Y2Fe17C3 (R-3m); r2SCAN; magnetic moment: 1.91 μB/atom
PdZn₂In (P6₃/mmc); r2SCAN; mean Pd Bader volume: 19.5 Å^3; mean Zn Bader volume: 15.1 Å^3; mean In Bader volume: 19.2 Å^3
quartz (SiO₂) (P3₂21), Zr(Si)-Hf(Si) pair; r2SCAN; binding energy of the complex (positive means attraction) for Hf(Si)[0] + Zr(Si)[0] → (Hf(Si)-Zr(Si))[0]: -0.23 eV; binding energy of the complex (positive means attraction) for Hf(Si)[0] + Zr(Si)[-] → (Hf(Si)-Zr(Si))[-]: 0.25 eV
Ba₂ZnTeS₅ (Cmc2₁); r2SCAN+rVV10; occupation n_5p per Te atom: 3.0; occupation n_3p per S atom: 5.1; VBM-referenced center of mass of the occupied S 3p partial DOS: -1.91 eV
Ba₃Sb₂ (P3̄m1); r2SCAN+rVV10; electron effective mass in the ab plane: 0.42 m_0; electron effective mass along c: 0.36 m_0
Hf₃GaC₂ (P6₃/mmc); r2SCAN; ρ: 11.61 g/cm³; E_hull (compound itself excluded from the hull): -8 meV/atom; E_coh: 7.15 eV per atom; density of states at the Fermi energy: 0.20 per eV per atom
VMoNi₄ (C2/m); r2SCAN; G: 101 GPa; modulus of elasticity in tension: 267 GPa; Poisson ratio: 0.32; ρ: 9.14 g/cm³; modulus of hydrostatic compression: 245 GPa; AU: 1.4
ordered Mg₀.₂Zn₀.₈Ag (P4/mmm); r2SCAN; ratio of absorption cross-section to particle volume for a small sphere suspended in water at wavelengths of 400 to 700 nm: 21 μm²/μm³; ratio of absorption cross-section to particle volume for a small sphere suspended in water at wavelengths of 700 to 1350 nm: 0.69 μm²/μm³
Sc₆TeO₁₂ (R3̄); r2SCAN; Δa/a (%) per 1% ΔV/V: 0.34; % change in c per 1% change in cell volume: 0.32
LiMg₂Ga (Fm3̄m), dilute Mn dopant; r2SCAN (remark: it replaces Mg; with a chemical potential of 0.0 eV for the replaced atom); heat of solution with respect to the pure elemental solute: 0.15 eV
monoclinic Cu₂GeS₃, Cuᵢ defect; HSE06 (remark: further charges may be stable); transition level ε(+/-) measured from the VBM: 1.17 eV; transition level ε(+/-) measured down from the CBM: 0.03 eV
Rb₃Li₂NpCl₉ (P3̄m1); r2SCAN+rVV10; NV (300 K): 2.5e+20 per cm³; energy offset ΔE to the next same-spin valence band: 0.00 eV; energy offset to the valence-band maximum of the other spin channel: 0.17 eV
Ag2HfF6 (P-62m); r2SCAN; minimum hafnium–fluorine bond distance d_min: 2.06 Å; minimum silver–fluorine bond distance d_min: 2.44 Å
Sr2SnS4 (Ama2), (100) surface, ending in half a plane of Sr over S, from the bulk band edges; r2SCAN+rVV10; surface EA: 2.23 eV
AuInO₂ (P6₃/mmc); r2SCAN with spin–orbit coupling; valence-band spin splitting: 0.00 meV; valence-band linear Rashba/Dresselhaus spin-splitting coefficient: 0.00 eV Å; conduction-band spin splitting: 0.00 meV; conduction-band spin-splitting coefficient α: 0.00 eV Å
Sc₆CoRh₂ (Fmmm); r2SCAN; elastic stiffness C44: 46.9 GPa; elastic stiffness C55: 63.2 GPa; elastic stiffness C66: 47.1 GPa